Task: estimate the r2SCAN+rVV10 shifted to the HSE06 gap result for C$_{22}$H$_{30}$CoN$_{12}$O$_8$ in P-1, no. 2.
Answer: long-wavelength refractive index 1.66, optical dielectric constant 2.76, index of refraction at 589 nm 1.68, zero-frequency electronic birefringence Δn(0) 0.222, birefringence at 589 nm 0.233 and V$_d$ 43

Task: estimate the r2SCAN+rVV10 shifted to the HSE06 gap result for C$_{13}$H$_{11}$N$_3$O$_3$S in C2, no. 5.
Answer: long-wavelength refractive index 1.94, optical dielectric constant 3.76, index of refraction at 589 nm 2.17, zero-frequency electronic birefringence Δn(0) 0.399, birefringence at 589 nm 0.669 and direct absorption onset at α = 1 μm⁻¹ 2.49 eV

Q: What does r2SCAN+rVV10 shifted to the HSE06 gap give for C$_8$H$_4$Cu$_2$IN$_5$ in C2/c, no. 15?
A: The long-wavelength refractive index is 2.06, the optical dielectric constant is 4.22, the index of refraction at 589 nm is 2.19, the zero-frequency electronic birefringence Δn(0) is 0.204, the birefringence at 589 nm is 0.241 and the direct absorption onset at α = 1 μm⁻¹ is 2.61 eV.

Q: What does r2SCAN+U shifted to the HSE06 gap give for GaHfMoO$_6$ in P4$_2$nm, no. 102?
A: The long-wavelength refractive index is 2.33, the optical dielectric constant is 5.44, the index of refraction at 589 nm is 2.49, the zero-frequency electronic birefringence Δn(0) is 0.062, the birefringence at 589 nm is 0.044 and the direct absorption onset at α = 1 μm⁻¹ is 2.36 eV.

Task: estimate the r2SCAN+rVV10 shifted to the HSE06 gap result for CsGeH in P2$_1$/m, no. 11.
Answer: long-wavelength refractive index 2.64, optical dielectric constant 6.99, index of refraction at 589 nm 3.11, zero-frequency electronic birefringence Δn(0) 0.821, birefringence at 589 nm 1.638 and direct absorption onset at α = 1 μm⁻¹ 1.45 eV

Task: estimate the r2SCAN+rVV10 shifted to the HSE06 gap result for In2GaAs3 in I-4m2.
Answer: long-wavelength refractive index 3.43, optical dielectric constant 11.7, index of refraction at 589 nm 3.92, zero-frequency electronic birefringence Δn(0) 0.029, birefringence at 589 nm 0.011 and direct absorption onset at α = 1 μm⁻¹ 0.69 eV